Formula & Space group & Functional & Volume [Å³ per atom] \\
\hline
RuBe3 & Fm-3m & DFT (r2SCAN) & 9.4 \\